Within r2SCAN+rVV10, monoclinic Na2CePaSe4 (space group P2/m) is found to have an average Bader volume of Na of 9.6 Å3, an average Bader volume of Ce of 21.4 Å3, an average Bader volume of Pa of 22.7 Å3 and an average Bader volume of Se of 37.5 Å3.
orthorhombic SrY4Te6 (space group Cmcm) was studied in r2SCAN+rVV10, where its average Bader volume of Sr equals 20.5 Å3, its average Bader volume of Y equals 16.9 Å3 and its average Bader volume of Te equals 43.9 Å3.
orthorhombic Ba2GaBi3 (space group Pmm2) was studied in r2SCAN+rVV10, where its average Bader volume of Ba equals 31.1 Å3, its average Bader volume of Ga equals 30.6 Å3 and its average Bader volume of Bi equals 43.4 Å3.
Within r2SCAN+rVV10, monoclinic Rb3AuBrCl (space group P21/m) is found to have an average Bader volume of Rb of 29.4 Å3, an average Bader volume of Au of 52.4 Å3, an average Bader volume of Br of 47.0 Å3 and an average Bader volume of Cl of 40.6 Å3.
Within r2SCAN+rVV10, monoclinic Cs6AgI5 (space group C2/m) is found to have an average Bader volume of Cs of 43.0 Å3, an average Bader volume of Ag of 58.5 Å3 and an average Bader volume of I of 64.3 Å3.
Within r2SCAN meta-GGA, cubic CaAg4In (space group F-43m) is found to have an average Bader volume of Ca of 14.1 Å3, an average Bader volume of Ag of 20.6 Å3 and an average Bader volume of In of 26.0 Å3.
IrP3O9 (space group Cc) was studied in r2SCAN meta-GGA, where its average Bader volume of Ir equals 13.6 Å3, its average Bader volume of P equals 2.9 Å3 and its average Bader volume of O equals 15.2 Å3.
MgTiPd (space group P4/nmm) was studied in r2SCAN meta-GGA, where its average Bader volume of Mg equals 10.4 Å3 and its average Bader volume of Pd equals 27.7 Å3.
SrAgTe2Se4 (space group I-42m) was studied in r2SCAN+rVV10, where its average Bader volume of Ag equals 21.0 Å3, its average Bader volume of Sr equals 20.1 Å3, its average Bader volume of Te equals 28.3 Å3 and its average Bader volume of Se equals 29.1 Å3.
Within r2SCAN meta-GGA, monoclinic PbZrO3 (space group P21/c) is found to have an average Bader volume of Pb of 22.4 Å3, an average Bader volume of Zr of 10.2 Å3 and an average Bader volume of O of 14.2 Å3.
Within r2SCAN+U, orthorhombic NiCr2O4 (space group Ima2) is found to have an average Bader volume of Ni of 10.9 Å3, an average Bader volume of Cr of 7.6 Å3 and an average Bader volume of O of 11.5 Å3.
Within r2SCAN+rVV10, triclinic Mg2In4Bi3 (space group P-1) is found to have an average Bader volume of Mg of 8.3 Å3, an average Bader volume of In of 29.6 Å3 and an average Bader volume of Bi of 38.4 Å3.
Within r2SCAN meta-GGA, ordered Hf0.5Zr0.5O2 (space group Cmmm) is found to have an average Bader volume of Hf of 10.1 Å3, an average Bader volume of Zr of 10.1 Å3 and an average Bader volume of O of 14.0 Å3.
K4H2S (space group I41/amd) was studied in r2SCAN+rVV10, where its average Bader volume of K equals 24.0 Å3, its average Bader volume of H equals 22.5 Å3 and its average Bader volume of S equals 45.0 Å3.
Within r2SCAN meta-GGA, CaEu2IrO6 (space group P21/c) is found to have an average Bader volume of Ca of 10.8 Å3, an average Bader volume of Eu of 16.0 Å3, an average Bader volume of Ir of 11.4 Å3 and an average Bader volume of O of 13.0 Å3.
monoclinic KAgBiCl6 (space group C2) was studied in r2SCAN+rVV10, where its average Bader volume of K equals 21.9 Å3, its average Bader volume of Ag equals 17.0 Å3, its average Bader volume of Bi equals 20.6 Å3 and its average Bader volume of Cl equals 34.1 Å3.